Calculated properties

SnInNi2 in P4/mmm
functional: hybrid DFT (HSE06)
near-Fermi-level density of states (DOS, window half-width ≈ 0.4 eV): 0.235 states/eV per atom